Simulation summary

1. LaCoIn₅ (P4/mmm): PBEsol lowest ω_opt(Γ) (< 0 if imaginary) 64.25 cm⁻¹